Simulation summary

CaUP2 (space group R-3m) by r²SCAN → distance to the convex hull 0.0 meV/atom, E_coh per atom 4.94 eV atom⁻¹, density of states at the Fermi level 0.56 per eV per atom, bare linear specific-heat coefficient γb 5.28 mJ/(mol K²), mass per unit volume 5.86 g cm⁻³, formation energy E_f calculated with spin–orbit coupling (SOC) -1.375 eV atom⁻¹
LaMg2Ge2 (space group I4/mmm) by r²SCAN → distance to the convex hull 18 meV/atom, E_coh per atom 3.65 eV atom⁻¹, density of states at the Fermi level 0.44 per eV per atom, bare linear specific-heat coefficient γb 5.25 mJ/(mol K²), mass per unit volume 4.93 g cm⁻³